Calculated properties

NbW₃Se₆Te₂ (Pm, monoclinic) by optB88-vdW => cell volume V (Z = 1) 279.8 Å³
α-magnesium hydride (P4₂/mnm, tetragonal) by SCAN => unit cell volume (Z = 2) 59.58 Å³, volume per atom 9.930 Å³
HfSnS₄ (P2₁/m, monoclinic) by PET-OMat-S (machine-learned potential) => unit cell volume (12 atoms) 258.3 Å³
NaBrF₂ (P6₃/mmc, hexagonal) by PET-OMAD-S (machine-learned potential) => unit cell volume 145.8 Å³, number of atoms in the cell 8
In₅C₃ (P3̄m1, trigonal) by DFT (r2SCAN) => volume of the unit cell (64 atoms) 1364 Å³, volume per atom 21.31 Å³
DyAlO₃ (dysprosium aluminate) (R3̄c, rhombohedral) by MACE-MPA-0 (machine-learned potential) => conventional cell volume (hexagonal axes, Z = 6) 308.5 Å³
TaNiRhZn (I4̄m2, tetragonal) by DFT (r2SCAN) => unit-cell volume 109.4 Å³, number of atoms in the cell 8
KAgFeF₆ (I4̄, tetragonal) by r²SCAN+U => unit-cell volume (18 atoms) 281.2 Å³
FeNiP (Pm, monoclinic) by PET-OMat-S (machine-learned potential) => unit cell volume (Z = 3) 99.29 Å³, volume per atom 11.03 Å³
W₂Ru₃Al₃ (Amm2, orthorhombic) by r²SCAN+SOC => unit-cell volume 229.7 Å³, number of formula units Z 2, volume per atom 14.36 Å³
MnNi₂ (I4/mmm, tetragonal) by DFT (PBEsol) (remark: not the ground state) => conventional cell volume 61.81 Å³, number of atoms in the cell 6
Ti₃NbSe₈ (P3̄m1, trigonal) by rev-vdW-DF2 => volume of the unit cell 257.5 Å³, number of atoms in the cell 12